Simulation summary

Al3Zn4AgY2 (P-4m2, No. 115)
functional: DFT (r2SCAN)
plasma frequency: 5.04 eV
rms Fermi velocity: 7.25 ×10⁵ m/s
resistivity times mean free path: 14.9 ×10⁻¹⁶ Ω m²
lowest plasma frequency: 4.75 eV
highest plasma frequency: 5.17 eV
resistivity times mean free path along best axis: 13.8 ×10⁻¹⁶ Ω m²